DFT results

We ran r²SCAN on YSF (space group Pnma) (T/K = 300) and found that its median mean free path of heat-carrying phonons is 20 nm, its κ-weighted median phonon speed is 2.6 km/s and its median heat-carrier lifetime is 6.8 ps. When Nd2Ta2O7Cl2 (space group C2/m) (T/K = 600) is calculated with r²SCAN, the median mean free path of heat-carrying phonons is 11 nm, the κ-weighted median phonon speed is 2.7 km/s and the median heat-carrier lifetime is 4.0 ps. When RbEu2Br5 (space group I4/mcm) (T/K = 300) is calculated with r2SCAN+rVV10, the median mean free path of heat-carrying phonons is 8.3 nm, the κ-weighted median phonon speed is 1.5 km/s and the median heat-carrier lifetime is 4.9 ps. We ran r2SCAN+rVV10 on Sr3P2 (space group I-42d) (T/K = 300) and found that its median mean free path of heat-carrying phonons is 36 nm, its κ-weighted median phonon speed is 2.3 km/s and its median heat-carrier lifetime is 13 ps.